Calculations on the point defect As_{Al} in beta-cobalt monoaluminide (6.25% As doping) with PBEsol+DMFT yield a largest lasting moment of a d shell in the paramagnet of 0.216 μB and a largest instantaneous moment of a d shell of 1.330 μB.